DFT results

Q: What does r²SCAN give for tetragonal WRaO4 in I41/a?
A: The avg. Bader vol. (Ra) is 27.8 Å3, the avg. Bader vol. (W) is 11.2 Å3 and the avg. Bader vol. (O) is 17.2 Å3.

Task: estimate the r2SCAN+U result for Tl3Zn2MnF9 in P-3m1.
Answer: ΔE to next VB (same spin) 0.10 eV

Q: What does PBEsol give for tetragonal Pt3Cr2 in I4/mmm (constrained to the V2Pt3 lattice) (remark: doubtful)?
A: The net spin moment is 0.19 Bohr magnetons per atom.

Task: estimate the r²SCAN result for tetragonal Pd3V2 in I4/mmm.
Answer: formation energy from the elements -0.26 eV atom⁻¹